Simulation summary

Calculations on orthorhombic Cu8GaGe2 (space group Immm) with r²SCAN yield a mean Cu Bader volume of 12.3 Å^3, a mean Ga Bader volume of 13.2 Å^3 and a mean Ge Bader volume of 15.1 Å^3. Calculations on Sc3Mg3Pt2 (space group P-62m) with r²SCAN yield an elastic stiffness constant C11 of 126 GPa, an elastic stiffness constant C12 of 68.9 GPa, an elastic stiffness constant C13 of 66.2 GPa, an elastic stiffness constant C33 of 105 GPa and an elastic stiffness constant C44 of 26.0 GPa. Calculations on rhombohedral MoO2 (molybdenum dioxide) (space group R3m) with r²SCAN+U+rVV10 yield a vibrational Helmholtz energy A_vib at 50 K of 84 meV/atom, a vibrational Helmholtz energy A_vib at 100 K of 83 meV/atom, a vibrational Helmholtz energy A_vib at 200 K of 78 meV/atom, a vibrational Helmholtz energy A_vib at 298 K of 67 meV/atom, a vibrational Helmholtz energy A_vib at 600 K of 2 meV/atom and a vibrational Helmholtz energy A_vib at 1000 K of -137 meV/atom. With r²SCAN+rVV10, we obtain for orthorhombic La2CuSbSe4S (space group Pnma) a volumetric mass density of 6.17 g/cc and a cohesive energy per atom of 4.68 eV/atom. With r²SCAN+rVV10, we obtain for trigonal NaLiNbBr6 (space group P-31c) an E above hull of 35 meV/atom, a cohesive energy per atom of 3.38 eV/atom and a volumetric mass density of 4.03 g/cc. Calculations on monoclinic CsAuP2S7 (space group C2/c) with r²SCAN+rVV10 yield a distance between the nearest phosphorus and sulfur atoms of 1.95 Å, a distance between the nearest gold and sulfur atoms of 2.36 Å and a distance between the nearest cesium and sulfur atoms of 3.52 Å. With r²SCAN, we obtain for rhombohedral Ca4In3 (space group R-3) a ρλ along the worst axis of 30.1 ×10⁻¹⁶ Ω m². With PBEsol, we obtain for TiTa2W4 (space group C2/m) a cell volume per atom of 16 A^3/atom. With r²SCAN, we obtain for tetragonal LaMg2Sn2 (space group P4/mmm) a La 5d orbital occupancy per atom of 2.3, a lanthanum 5d band centre (filled states only, Fermi level at zero) of -1.97 eV, a La 4f orbital occupancy per atom of 0.2, a lanthanum 4f band centre (filled states only, Fermi level at zero) of -1.19 eV, a Sn 5s orbital occupancy per atom of 1.5 and a tin 5s band centre (filled states only, Fermi level at zero) of -7.65 eV. With r²SCAN, we obtain for orthorhombic ScNiAl (space group Pnma) a reflectance at 450 nm of 53 %, a reflectance at 550 nm of 58 %, a reflectance at 633 nm of 55 % and a reflectance at 650 nm of 56 %. Calculations on rhombohedral LaCuSe2 (space group R-3m) with SCAN (remark: doubtful: it includes the strain energy of another functional's geometry) yield an E_form of -1.3 eV/atom. Calculations on triclinic TlCaCo2Br8 (space group P-1) with r²SCAN+U+rVV10 shifted to the HSE06 gap yield a calculated absorption onset relative to the band gap of 0.01 eV, an optical absorption edge at 10 μm⁻¹ (direct transitions only) of 0.91 eV, a coefficient of direct absorption for 589 nm light of 9.2 per μm and a limiting efficiency of a 0.5-micrometre-thick solar cell based on the direct absorption spectrum of 22.9 %. With r²SCAN, we obtain for orthorhombic PbDyCuSe3 (space group Pnma) a ⟨q_Bader⟩(Pb) of 1.07 e, a ⟨q_Bader⟩(Dy) of 1.86 e, a ⟨q_Bader⟩(Cu) of 0.30 e and a ⟨q_Bader⟩(Se) of -1.07 e. Calculations on the TiSi2(021) [Cmcm]/Ho2O3(110) contact with r²SCAN+rVV10 with HSE06 band edges (remark: this method failed a lab check: a barrier's change between two metals on one substrate; 4f levels left out) yield an n-type barrier height of 1.35 eV and a p-type barrier height of 4.18 eV. With r²SCAN+rVV10 with HSE06 band edges, we obtain for Ni on Ge's site in α-GeTe (space group R3m) a (0/2-) thermodynamic transition level above the valence band edge of 0.22 eV and a (0/2-) thermodynamic transition level below the conduction band edge of 0.51 eV. With r²SCAN+D3(BJ), we obtain for cubic Ba2MgH6 (space group Fm-3m) a static k value of 14. With SOGGA, we obtain for orthorhombic IrRh3(110) surface (space group Pmmm) (d_slab = 8.8 Å) (remark: doubtful: it includes the strain energy of another functional's geometry) a specific surface energy of 2.7 J m⁻². With r²SCAN+U, we obtain for monoclinic Ni3Mo2O8(TeO3) (space group C2/m) a bulk modulus K of 106 GPa. With r²SCAN, we obtain for trigonal W3MoSi2C6 (space group P3m1) a lowest optical phonon frequency at Γ (imaginary shown as negative) of 30.16 cm⁻¹. Calculations on triclinic Co(VO)2(PO4)2·4H2O (space group P-1) with HSE06 yield a magnitude of the largest Co magnetic moment within atomic spheres of 2.64 μB and a magnitude of the largest V magnetic moment within atomic spheres of 0.72 μB. Calculations on triclinic Zr2ON2 (space group P1) with r²SCAN shifted to the HSE06 gap yield a refractive index for 589 nm light polarised at an angle of 49° to the a-axis of 2.69, a n(589 nm) at 25° from the b axis of 2.70 and a principal refractive index at 589 nm (axis inclined 34° to c) of 2.73. With PET-OMat-S (machine-learned potential), we obtain for trigonal Li2BaCaBi2 (space group P-3m1) a Hill-averaged shear modulus G_H of 23.06 GPa, a Young's modulus (Voigt–Reuss–Hill average) of 54.57 GPa, an elastic modulus C11 of 64.78 GPa, an elastic modulus C12 of 11.97 GPa, an elastic modulus C13 of 14.01 GPa and an elastic modulus C33 of 50.19 GPa. With r²SCAN+rVV10, we obtain for orthorhombic InBi (indium bismuthide) (space group Pnma) a magnetic moment per atom of 0.0 μB/atom. With r²SCAN, we obtain for the (100) surface plane of orthorhombic CoAsS (cobalt sulfarsenide) (space group Pca21) (terminated by AsS over 2 Co) a specific surface energy of 1.2 J m⁻².